Calculated properties

Calculations on the Mo 3d5/2 core level of Y2Mo3Si4 (space group P21/c) with HSE06 hybrid DFT yield a binding energy from the Fermi level of 226.52 eV.
With r2SCAN meta-GGA, we obtain for the Bi 4f XPS peak of BiIn₂S₄ (space group Imma) (reference: bismuth, in space group 166) a binding energy from the Fermi level of 158.79 eV, a binding energy shift of 1.79 eV, an initial state part of the shift of 1.62 eV and a screening part of the shift of 0.18 eV.